Computed values

Q: What does r2SCAN+rVV10 give for cesium triiodide (space group Pnma, No. 62)?
A: The volume of the unit cell (Z = 4) is 743.2 Å³.

Task: estimate the r2SCANh result for Ba13Se9S3 (space group R3, No. 146).
Answer: volume of the unit cell (hexagonal axes) 2788 Å³, number of formula units Z 3 and volume per atom 37.18 Å³

Q: What does SCAN give for Ba3S2Se (space group P-6m2)?
A: The volume of the unit cell (Z = 1) is 204.3 Å³ and the volume per atom is 34.05 Å³.

Task: estimate the MACE-MPA-0 (machine-learned potential) result for PbMnY (space group P6_3/mmc, No. 194).
Answer: volume of the unit cell (6 atoms) 140.0 Å³

Task: estimate the PET-MAD-S 1.6 (machine-learned potential) result for InAu2Mg3 (space group P4/mmm, No. 123).
Answer: volume of the unit cell (6 atoms) 115.3 Å³

Task: estimate the r²SCAN result for Ga2Pd2MgY (space group P-3m1, No. 164).
Answer: volume of the unit cell 109.8 Å³, number of atoms in the cell 6 and volume per atom 18.30 Å³

Task: estimate the r2SCAN+SOC result for CuTaGe (space group P4/nmm, No. 129).
Answer: volume of the unit cell 87.45 Å³ and number of atoms in the cell 6

Task: estimate the r2SCAN+U result for Ni2NaKO4 (space group C2/m, No. 12).
Answer: volume of the unit cell 172.5 Å³ and number of formula units Z 2

Q: What does r²SCAN give for Sn2BiLiO6 (space group P4/mmm, No. 123)?
A: The volume of the unit cell is 130.0 Å³ and the number of atoms in the cell is 10.

Q: What does BEEF-vdW give for Si2S3 (space group R-3m, No. 166)?
A: The volume of the unit cell (hexagonal axes, Z = 3) is 275.9 Å³ and the volume per atom is 18.40 Å³.

Task: estimate the r²SCAN result for GaPt4Ni (space group Cmmm, No. 65).
Answer: volume of the unit cell (Z = 2) 171.1 Å³

Q: What does HISS give for Au3Mn2Mg (space group P4/mmm, No. 123) (remark: not the ground state)?
A: The volume of the unit cell (6 atoms) is 104.9 Å³.

Q: What does PBE give for MoBaKF6 (space group Cmcm, No. 63)?
A: The volume of the unit cell (Z = 4) is 659.9 Å³.

Q: What does r²SCAN give for CuCaTeF (space group P4/nmm, No. 129)?
A: The volume of the unit cell (Z = 2) is 150.5 Å³.

Q: What does r2SCAN+rVV10 give for lead chloride iodide (space group P-62m, No. 189)?
A: The volume of the unit cell is 266.6 Å³, the number of atoms in the cell is 9 and the volume per atom is 29.62 Å³.

Task: estimate the RPBE result for TiHfSr2O6 (space group P4/mmm, No. 123).
Answer: volume of the unit cell (10 atoms) 135.4 Å³ and volume per atom 13.54 Å³

Task: estimate the PBE result for HfO2 (space group P42/nmc).
Answer: volume of the unit cell 67.97 Å³, number of formula units Z 2 and volume per atom 11.33 Å³

Task: estimate the r2SCAN+rVV10 result for WZrS5 (space group Cmcm, No. 63).
Answer: volume of the unit cell 581.0 Å³, number of formula units Z 4 and volume per atom 20.75 Å³

Task: estimate the r²SCAN result for PtPdHfMg (space group F-43m, No. 216).
Answer: volume of the unit cell (16 atoms) 271.0 Å³

Task: estimate the rev-vdW-DF2 result for Pt2Te (space group P6_3/mmc, No. 194).
Answer: volume of the unit cell 121.0 Å³, number of atoms in the cell 6 and volume per atom 20.16 Å³

Q: What does optPBE-vdW give for V3Ta2TiN6 (space group P3m1, No. 156)?
A: The volume of the unit cell is 117.0 Å³ and the number of atoms in the cell is 12.

Q: What does r²SCAN give for ThLa2LiS5 (space group Cmc2_1, No. 36)?
A: The volume of the unit cell is 834.8 Å³, the number of formula units Z is 4 and the volume per atom is 23.19 Å³.

Task: estimate the r²SCAN result for palladium dioxide (space group Pnnm, No. 58).
Answer: volume of the unit cell 62.70 Å³, number of formula units Z 2 and volume per atom 10.45 Å³

Task: estimate the LDA+U result for NbVF6 (space group Fm-3m) (remark: not the ground state).
Answer: volume of the unit cell 501.3 Å³ and number of atoms in the cell 32

Q: What does r²SCAN give for Ga2PtNiZr8 (space group P422, No. 89)?
A: The volume of the unit cell is 238.8 Å³ and the number of atoms in the cell is 12.

Task: estimate the PBE result for TiZrO2 (space group P321, No. 150).
Answer: volume of the unit cell 142.2 Å³ and number of atoms in the cell 12

Q: What does LDA give for Mg2CaSb2 (space group P-3m1, No. 164)?
A: The volume of the unit cell (Z = 1) is 135.9 Å³.

Task: estimate the MS0 result for LaAuOS (space group Cmme).
Answer: volume of the unit cell (Z = 4) 309.6 Å³

Q: What does LDA give for TiCu (space group Pmma) (remark: doubtful: it relaxed to a cell whose proportions differ from the given one's by over 8%)?
A: The volume of the unit cell is 52.50 Å³ and the number of formula units Z is 2.

Task: estimate the r²SCAN result for AgAl (space group P2/m).
Answer: volume of the unit cell 98.28 Å³ and number of atoms in the cell 6

Q: What does HSE06+D3 give for Pt2Tm (space group Fd-3m, No. 227)?
A: The volume of the unit cell (24 atoms) is 417.1 Å³.

Task: estimate the MS1 result for BaSrMg2SeS3 (space group Pmm2).
Answer: volume of the unit cell 203.8 Å³ and number of formula units Z 1